Calculated properties

r2SCAN run on VWMo [C2/m, #12] finished: second-order elastic constant C44 = 145 GPa, second-order elastic constant C55 = 83.4 GPa, second-order elastic constant C66 = 85.4 GPa, second-order elastic constant C15 = -6.8 GPa, second-order elastic constant C25 = 4.6 GPa, second-order elastic constant C35 = -11.0 GPa
r²SCAN+rVV10 run on C10H10BrO5P [P-1] finished: second-order elastic constant C44 = 6.9 GPa, second-order elastic constant C55 = 19.2 GPa, second-order elastic constant C66 = 7.0 GPa, second-order elastic constant C14 = 6.1 GPa, second-order elastic constant C15 = -17.1 GPa, second-order elastic constant C16 = -0.5 GPa
r²SCAN+rVV10 run on La3SnO [C2/m, #12] finished: second-order elastic constant C11 = 90.4 GPa, second-order elastic constant C12 = 4.9 GPa, second-order elastic constant C13 = 45.9 GPa, second-order elastic constant C22 = 93.4 GPa, second-order elastic constant C23 = 48.4 GPa, second-order elastic constant C33 = 95.9 GPa
r²SCAN+rVV10 run on GeVTe4 [Cmc21, #36] finished: second-order elastic constant C44 = 19.7 GPa, second-order elastic constant C55 = 24.5 GPa, second-order elastic constant C66 = 14.1 GPa
r²SCAN+rVV10 run on SrLa3Te4 [Cmmm, #65] finished: second-order elastic constant C44 = 14.2 GPa, second-order elastic constant C55 = 63.9 GPa, second-order elastic constant C66 = 14.3 GPa
r2SCAN run on ZrNiIn2 [Cmcm] finished: second-order elastic constant C44 = 58.3 GPa, second-order elastic constant C55 = 99.1 GPa, second-order elastic constant C66 = 50.4 GPa
r2SCAN run on ScCoRhGa [F-43m] finished: second-order elastic constant C11 = 220 GPa, second-order elastic constant C12 = 107 GPa, second-order elastic constant C44 = 88.7 GPa
r2SCAN run on CaMg2Zn [Cmcm] finished: second-order elastic constant C11 = 45.4 GPa, second-order elastic constant C12 = 32.7 GPa, second-order elastic constant C13 = 35.3 GPa, second-order elastic constant C22 = 61.0 GPa, second-order elastic constant C23 = 15.4 GPa, second-order elastic constant C33 = 66.7 GPa
r²SCAN+rVV10 run on C10H14LiN5O3 [P-1, #2] finished: second-order elastic constant C44 = 3.7 GPa, second-order elastic constant C55 = 3.4 GPa, second-order elastic constant C66 = 3.3 GPa, second-order elastic constant C14 = 1.1 GPa, second-order elastic constant C15 = 0.9 GPa, second-order elastic constant C16 = -1.3 GPa
r2SCAN run on ScHf5N6 [C2/m] finished: second-order elastic constant C44 = 203 GPa, second-order elastic constant C55 = 201 GPa, second-order elastic constant C66 = 172 GPa, second-order elastic constant C15 = -41.5 GPa, second-order elastic constant C25 = 43.4 GPa, second-order elastic constant C35 = -2.9 GPa
r2SCAN run on PtP2O6 [Pmna, #53] finished: second-order elastic constant C11 = 153 GPa, second-order elastic constant C12 = 50.5 GPa, second-order elastic constant C13 = 19.4 GPa, second-order elastic constant C22 = 72.8 GPa, second-order elastic constant C23 = -10.2 GPa, second-order elastic constant C33 = 67.4 GPa
r2SCAN run on Ti5In2Sb [I4/mmm, #139] finished: second-order elastic constant C11 = 170 GPa, second-order elastic constant C12 = 103 GPa, second-order elastic constant C13 = 82.4 GPa, second-order elastic constant C33 = 177 GPa, second-order elastic constant C44 = 93.7 GPa, second-order elastic constant C66 = 91.4 GPa
r²SCAN+U run on BaInMoF6 [P-3, #147] finished: second-order elastic constant C15 = -0.3 GPa
r2SCAN run on Pd2Te3 [R-3] finished: second-order elastic constant C15 = -5.9 GPa
r²SCAN+rVV10 run on MgTe2 [Pnnm, #58] finished: second-order elastic constant C11 = 92.4 GPa, second-order elastic constant C12 = 28.8 GPa, second-order elastic constant C13 = 21.4 GPa, second-order elastic constant C22 = 78.1 GPa, second-order elastic constant C23 = 27.1 GPa, second-order elastic constant C33 = 61.7 GPa
r2SCAN run on Sr2Pt2Sn [C2/c, #15] finished: second-order elastic constant C46 = 1.0 GPa
r2SCAN run on Zr6P2S [C2/m, #12] finished: second-order elastic constant C46 = 13.7 GPa
r²SCAN and HSE06 run on Cs4Cu3F10 [C2] finished: second-order elastic constant C46 = 1.6 GPa
r2SCAN run on LaPd2Au3 [Imm2] finished: second-order elastic constant C44 = 54.2 GPa, second-order elastic constant C55 = 55.7 GPa, second-order elastic constant C66 = 29.5 GPa
r2SCAN run on Ca2Ag2Ge [C2/c, #15] finished: second-order elastic constant C44 = 33.4 GPa, second-order elastic constant C55 = 30.2 GPa, second-order elastic constant C66 = 23.5 GPa, second-order elastic constant C15 = -12.4 GPa, second-order elastic constant C25 = 10.1 GPa, second-order elastic constant C35 = -8.6 GPa
r2SCAN run on RhTi4S8 [C2/m] finished: second-order elastic constant C44 = 59.7 GPa, second-order elastic constant C55 = 42.5 GPa, second-order elastic constant C66 = 43.1 GPa, second-order elastic constant C15 = 1.5 GPa, second-order elastic constant C25 = -6.5 GPa, second-order elastic constant C35 = 6.9 GPa
r2SCAN run on Mg8InGa2 [P-1, #2] finished: second-order elastic constant C45 = 0.6 GPa, second-order elastic constant C46 = 0.5 GPa, second-order elastic constant C56 = 0.8 GPa
r2SCAN run on CaIr2GaP [P4/nmm, #129] finished: second-order elastic constant C11 = 209 GPa, second-order elastic constant C12 = 147 GPa, second-order elastic constant C13 = 129 GPa, second-order elastic constant C33 = 257 GPa, second-order elastic constant C44 = 62.5 GPa, second-order elastic constant C66 = 91.2 GPa
r2SCAN run on Y3Ag2In3 [P-62m, #189] finished: second-order elastic constant C11 = 107 GPa, second-order elastic constant C12 = 51.7 GPa, second-order elastic constant C13 = 56.1 GPa, second-order elastic constant C33 = 79.7 GPa, second-order elastic constant C44 = 51.7 GPa
r2SCAN run on LaMoO5 [P21/c, #14] finished: second-order elastic constant C44 = 8.7 GPa, second-order elastic constant C55 = 30.6 GPa, second-order elastic constant C66 = 21.2 GPa, second-order elastic constant C15 = -12.0 GPa, second-order elastic constant C25 = -14.9 GPa, second-order elastic constant C35 = -27.8 GPa
r2SCAN run on La4Pd2Sn5 [C2/m] finished: second-order elastic constant C46 = 5.2 GPa
r2SCAN run on LaRh2B2N [I4/mmm, #139] finished: second-order elastic constant C11 = 297 GPa, second-order elastic constant C12 = 163 GPa, second-order elastic constant C13 = 158 GPa, second-order elastic constant C33 = 337 GPa, second-order elastic constant C44 = 76.9 GPa, second-order elastic constant C66 = 144 GPa
r²SCAN+rVV10 run on C2H3K2O5P [P21/c, #14] finished: second-order elastic constant C11 = 65.3 GPa, second-order elastic constant C12 = 16.2 GPa, second-order elastic constant C13 = 16.4 GPa, second-order elastic constant C22 = 44.9 GPa, second-order elastic constant C23 = 15.8 GPa, second-order elastic constant C33 = 40.7 GPa
r2SCAN run on Ti2Pt2GeSi [Pm, #6] finished: second-order elastic constant C46 = 21.5 GPa
r²SCAN+rVV10 run on TeSe2 [P1, #1] finished: second-order elastic constant C24 = 0.5 GPa, second-order elastic constant C25 = -1.2 GPa, second-order elastic constant C26 = 1.5 GPa, second-order elastic constant C34 = 7.9 GPa, second-order elastic constant C35 = -0.1 GPa, second-order elastic constant C36 = 0.4 GPa
r2SCAN run on La2Mg16Pd [R3m, #160] finished: second-order elastic constant C11 = 77.1 GPa, second-order elastic constant C12 = 25.9 GPa, second-order elastic constant C13 = 20.9 GPa, second-order elastic constant C33 = 86.9 GPa, second-order elastic constant C44 = 21.7 GPa, second-order elastic constant C14 = -1.8 GPa
r²SCAN+rVV10 run on ordered BaSe0.25S0.75 [Cmmm, #65] finished: second-order elastic constant C11 = 77.3 GPa, second-order elastic constant C12 = 16.0 GPa, second-order elastic constant C13 = 41.5 GPa, second-order elastic constant C22 = 103 GPa, second-order elastic constant C23 = 16.2 GPa, second-order elastic constant C33 = 77.3 GPa